Calculated properties

| compound | symmetry | case | theory | remark | result |
|---|---|---|---|---|---|
| CsMo(SO4)2 | P-3 | - | r2SCAN+U | - | magnetic moment per atom 0.25 μ_B/atom |
| Ra2In2O5 | Ima2 | In monovacancy, site 4b at 0.25 0.56 0.02, in the growth that favours it most | r2SCAN with HSE06 band edges | further charges may be stable | formation energy with the Fermi level at midgap 2.72 eV |
| CaAg5In | I-4m2 | neutral In monovacancy, 28-atom cell, from the pure elements | GAM | doubtful: it includes the strain energy of another functional's geometry | formation enthalpy 0.62 eV |
| Lu3Ir3Ga8 | Immm | - | r²SCAN | - | lightness (L*) 76; redness (a*) -1; b* value 2; C* (CIELAB color) 2 |
| BaTlSb | P63mc | (10-10) facet, 12.6 Å film | r2SCAN+SOC | - | computed lowest direct band-gap energy E_dir 0.437 eV |
| AgMg(110) on ZrC(001) (rock salt structure) | - | - | r2SCAN+rVV10 | - | ideal work of separation 1.72 J/m^2; min(W_sep, 2γ_metal) 1.72 J/m^2; Young–Dupré contact angle 54 °; interface spacing 2.47 angstrom |
| HfZrTi2Nb4Ge4 | Amm2 | -1% uniaxial strain along [100] | r²SCAN | - | density of electronic states g(E) within roughly 0.4 eV on either side of the Fermi level 0.519 states/eV per atom; total energy per atom referenced to zero strain 1.742 meV per atom; σ (uniaxial, tension positive) -2.988 GPa |
| a-Hf0.65Al0.2Si0.15O0.76N0.76 | - | - | r2SCAN+rVV10 | a learned potential made the glass | site-averaged Al Born charge 2.92 e; site-averaged Hf Born charge 4.75 e; site-averaged N Born charge -2.97 e; site-averaged O Born charge -2.52 e; site-averaged Si Born charge 3.39 e |
| hexagonal indium nitride (10-10) covered by cubic yttrium monoselenide (100) | - | - | r2SCAN+rVV10 | this method failed a lab check: work of separation | ideal work of separation 1.79 J/m^2 |
| Ni3GaAl2 | P4/mmm | - | r²SCAN | - | average atomic basin volume of nickel from Bader analysis 15.7 Å^3; average atomic basin volume of gallium from Bader analysis 12.0 Å^3; average atomic basin volume of aluminum from Bader analysis 5.8 Å^3 |
| a-Hf16.67Si16.67O66.67 (at.%) | - | Ca atom occupying a Hf site, mean over sites | HSE06 | this method missed its lab check; a learned potential made the glass | vertical level position in the gap measured from E_V, charge change -1 to -2 3.72 eV; E_CBM − ε_vert(-1→-2) 2.22 eV |
| CdSnGeAsP | P1 | - | r2SCAN + spin-orbit coupling | The undoped crystal's own electrons and holes change the coefficient by 10 μV/K or more up to 10²⁰ per cm³ at 300 K, up to 10²⁰ at 600 K and up to 10²⁰ at 900 K, and the second set's often at heavier doping and lower temperature too. Those values, of which some even have their sign reversed, hang on the overlap, and on giving electrons and holes the same relaxation time. r2SCAN can close a real gap. HSE06 gives these bands a gap of 0.04 eV | relaxation-time-normalized conductivity at 300 K (undoped, third-highest principal value) 4.4 ×10¹⁸ per Ω m s; relaxation-time-normalized conductivity at 600 K (undoped, third-highest principal value) 6.6 ×10¹⁸ per Ω m s; relaxation-time-normalized conductivity at 900 K (undoped, third-highest principal value) 10 ×10¹⁸ per Ω m s |
| VS2 | P-6m2 | - | r2SCAN+rVV10 shifted to the HSE06 gap | - | RI (long-wavelength limit) 3.57; high-frequency dielectric constant ε_∞ 12.8; refractive index at 589 nm 3.35; long-wavelength refractive-index anisotropy 0.835; Δn at 589 nm 0.845; E_onset (direct absorption, α = 1/μm) 0.95 eV |
| (C6H8N4)Cl2 | C2/m | - | r2SCAN+rVV10 | - | VB1–VB2 splitting 0.28 eV |
| C11H13BrN2O | P21 | - | r2SCAN+rVV10 | - | ΔE_hull 234 meV per atom; E_coh 4.72 eV atom⁻¹; calculated density 1.67 g/cm3 |
| Sr2Mg0.5Ca0.5WO6 | I4/m | random solid solution | HSE06 | The cell didn't keep the structure that is given, since the atoms of one kind of site moved 0.32 Å together, so its values are those of a distorted form | computed E_gap with SO coupling 4.57 eV |
| Li3BrCl2 | Fdd2 | - | r2SCAN shifted to the HSE06 gap | - | E_onset (direct absorption, α = 1/μm) 6.72 eV; computed absorption onset energy minus bandgap 0.09 eV; E_onset (direct absorption, α = 10/μm) 7.36 eV; direct-transition absorption coefficient α(589 nm) 0.00 per μm; ideal solar cell efficiency for a 0.5 μm thick absorber with direct absorption only 0.0 % |
| ilmenite-type ZnGeO3 | - | - | r²SCAN | - | κ_lat along the a axis at 300 K from the phonon Boltzmann equation in r2SCAN 10.81 W/m-K; lattice contribution to the thermal conductivity along b at 300 K (Boltzmann transport, r2SCAN meta-GGA) 10.81 W/m-K; lattice thermal conductivity along the c axis at 300 K (BTE, r2SCAN) 7.21 W/m-K; thermal-conductivity-weighted median phonon mean free path at 300 K from r2SCAN BTE calculations 46.8 nm; r2SCAN-BTE orientationally averaged lattice thermal conductivity at 300 K in the isotopically pure limit 9.78 W/m-K; r2SCAN BTE 4ph share of heat-carrying phonon scattering at T = 300 K 9.0 % |
| MgCdGe | F-43m | +1.5% uniaxial strain along [111] | PBEsol | - | mean atomic volume 21.9 Å3/atom |
| NbSi3CGe3 | Amm2 | - | HSE06 | without LO-TO splitting | highest Γ-point phonon frequency 807 cm-1 |
| HfZrCoNi | F-43m | - | r2SCAN + spin-orbit coupling | - | orbital moment per Hf atom (M ∥ a) -0.008 μ_B; orbital moment per Zr atom (M ∥ a) -0.015 μ_B; orbital moment per Co atom (M ∥ a) 0.059 μ_B; orbital moment per Ni atom (M ∥ a) 0.034 μ_B |
| C14H18HgI2N2 | P-1 | - | r2SCAN+rVV10 | - | mean atomic volume 11.7 Å3/atom |
| YPd4Zn3 | R-3m | - | r²SCAN | - | formation energy per atom -0.65 eV atom⁻¹ |
| Nb3Pt2 | I4/mmm | - | PBEsol | - | c33 425.3 GPa; c44 104.1 GPa; isotropic Poisson ratio (VRH) 0.354; longitudinal wave speed c_L in a polycrystal 5.002 km s⁻¹; polycrystalline transverse sound velocity 2.378 km s⁻¹; θ_D^el 314.4 K |
| UCrC2 | Pnma | - | r²SCAN | - | formation energy per atom -0.21 eV atom⁻¹ |
| a-(Ta2O5)0.561(Nb2O5)0.308(ZrO2)0.131 | - | - | r2SCAN+rVV10 | a learned potential made the glass | harmonic lattice specific heat C_V at 500 K 0.410 J/g·K; harmonic lattice specific heat C_V at 600 K 0.425 J/g·K |
| a-(Al2O3)0.285(HfO2)0.54(Nb2O5)0.175 | - | - | r2SCAN+rVV10 | a learned potential made the glass; this method failed its lab check; its conductivities tend to be low | Allen–Feldman κ at 600 K 1.09 W/m-K |
| YCo2Cu | R3m | - | r²SCAN | - | absorptive part of the interband relative permittivity at 3 eV 14; absorptive part of the interband relative permittivity at 5 eV 5.9 |
| C12H12HoNaO12 | C2221 | (001) facet, top layer 2 H (out of CH2), then O, O, O, C (out of CH2) and H, from the bulk band edges | r2SCAN+rVV10 | 4f levels left out | VBM depth below vacuum 6.39 eV |
| monoclinic InSe | C2/m | N on Se's site | HSE06 | - | trap level E_t − E_v (0/1+) 0.09 eV; trap depth E_c − E_t (0/1+) 1.48 eV; trap level E_t − E_v (1-/0) 0.43 eV; trap depth E_c − E_t (1-/0) 1.14 eV |
| Ba2As | Cmce | - | r2SCAN+rVV10 | - | layer thickness z_max − z_min from atomic coordinates 3.50 angstrom; layer-to-layer distance in the crystal 7.90 angstrom; distance of closest approach between atoms of different layers 5.04 angstrom |
| Mg3Ta4ReAu4 | P4/mmm | - | r²SCAN | - | magnetic moment per atom 0.00 μ_B/atom |